Calculated properties

SrCu$_{2}$SiSe$_{4}$ (#23) by PBE, averaged at 300 K => average effective mass of holes 0.43 m0
CuTe2I (P21/c) by r²SCAN+rVV10, averaged at 300 K => average effective mass of holes 2.90 m0
NaTiON (#57) by r²SCAN, averaged at 300 K => average effective mass of holes 0.21 m0
spinel Lu$_{2}$CdSe$_{4}$ by r²SCAN+rVV10, averaged at 300 K => average effective mass of holes 0.78 m0
AgHgScI6 (P312) by r²SCAN+rVV10, averaged at 300 K => average effective mass of holes 1.29 m0
GaAl4Sb5O20 (I41md) by r²SCAN, averaged at 300 K => average effective mass of holes 1.52 m0
epsilon-molybdenum trioxide by r²SCAN+D4, averaged at 300 K => average effective mass of holes 1.79 m0
RbTlBi$_{2}$S$_{4}$ (#5) by r²SCAN, averaged at 300 K => average effective mass of holes 0.66 m0
BiRhS (#198) by r²SCAN+D4, averaged at 300 K => average effective mass of holes 0.429 m0
Cs$_{3}$Mn$_{2}$GeCl$_{9}$ (#160) by r²SCAN+rVV10, averaged at 300 K => average effective mass of holes 9.20 m0
HgZnGeS$_{4}$ (#82) by r²SCAN, averaged at 300 K => average effective mass of holes 1.00 m0
BaYAgTe3 (Cmcm) by a calculation of effective masses (r²SCAN on HSE06+D3's structure, without spin-orbit coupling) => average effective mass of holes 0.39 m0, electron effective mass for density of states calculations 0.70 m0, electron effective mass in the lightest direction 0.33 m0, electron effective mass in the heaviest direction 1.05 m0, interband spacing to the next-higher band at the electron band edge 0.49 eV, hole density-of-states effective mass 0.43 m0
InGaS2 (P63mc) by r²SCAN+rVV10, averaged at 300 K => average effective mass of holes 0.48 m0
SrCaTe$_{2}$O$_{6}$ (#2) by r²SCAN, averaged at 300 K => average effective mass of holes 4.75 m0
cesium tellurium iodide (#225) by r²SCAN+rVV10, averaged at 300 K => average effective mass of holes 1.32 m0
Ba3Pb5S8 (R3m) by r²SCAN+rVV10, averaged at 300 K => average effective mass of holes 0.27 m0
SrAlSiH (#156) by r²SCAN+rVV10, averaged at 300 K => average effective mass of holes 0.66 m0
indium selenide bromide (#160) by a calculation of effective masses (r²SCAN on HSE06+D3's structure, without spin-orbit coupling) => average effective mass of holes 1.22 m0, electron effective mass for density of states calculations 0.92 m0, electron effective mass in the lightest direction 0.40 m0, electron effective mass in the heaviest direction 0.50 m0, interband spacing to the next-higher band at the electron band edge 3.00 eV, hole density-of-states effective mass 4.07 m0
BaCuSbSe$_{3}$ (#11) by a calculation of effective masses (r²SCAN on HSE06's structure, without spin-orbit coupling) => average effective mass of holes 1.50 m0, electron effective mass for density of states calculations 0.74 m0, electron effective mass in the lightest direction 0.15 m0, electron effective mass in the heaviest direction 6.06 m0, interband spacing to the next-higher band at the electron band edge 0.70 eV, hole density-of-states effective mass 4.51 m0
MnO (P63/mmc) by r²SCAN+U, averaged at 300 K => average effective mass of holes 1.78 m0
CsGeF$_{3}$ (#160) by a calculation of effective masses (r²SCAN on HSE06's structure, without spin-orbit coupling) => average effective mass of holes 1.23 m0, electron effective mass for density of states calculations 1.40 m0, electron effective mass in the lightest direction 0.87 m0, electron effective mass in the heaviest direction 0.89 m0, interband spacing to the next-higher band at the electron band edge 0.00 eV, hole density-of-states effective mass 1.19 m0
CaSnAsBr$_{3}$ (#156) by r²SCAN+rVV10, averaged at 300 K => average effective mass of holes 0.73 m0
AgP8I (P-1) by r²SCAN, averaged at 300 K => average effective mass of holes 0.57 m0
monoclinic sodium antimony disulfide (#15) by r²SCAN+rVV10, averaged at 300 K => average effective mass of holes 0.35 m0
RbMnBi (#129) by r²SCAN+rVV10, averaged at 300 K => average effective mass of holes 0.76 m0
LiTlSe (#62) by r²SCAN, averaged at 300 K => average effective mass of holes 0.62 m0
K2NiF4-type Ca2GeO4 (I4/mmm) by a calculation of effective masses (r²SCAN on HSE06's structure, without spin-orbit coupling) => average effective mass of holes 1.42 m0, electron effective mass for density of states calculations 0.45 m0, electron effective mass in the lightest direction 0.40 m0, electron effective mass in the heaviest direction 0.62 m0, interband spacing to the next-higher band at the electron band edge 1.45 eV, hole density-of-states effective mass 2.99 m0
mercury(II) orthoborate (#167) by r²SCAN, averaged at 300 K => average effective mass of holes 4.28 m0
defect chalcopyrite CdIn2Se4 (I-4) by r²SCAN+rVV10, averaged at 300 K => average effective mass of holes 0.77 m0
Mg$_{2}$ZnTeO$_{6}$ (#2) by r²SCAN, averaged at 300 K => average effective mass of holes 3.68 m0
PbMnTeI$_{2}$ (#156) by r²SCAN+rVV10, averaged at 300 K => average effective mass of holes 0.91 m0
SrCaSn2O6 (R3) by a calculation of effective masses (r²SCAN on HSE06's structure, without spin-orbit coupling) => average effective mass of holes 3.85 m0, electron effective mass for density of states calculations 0.38 m0, electron effective mass in the lightest direction 0.36 m0, electron effective mass in the heaviest direction 0.46 m0, interband spacing to the next-higher band at the electron band edge 3.58 eV, hole density-of-states effective mass 12.58 m0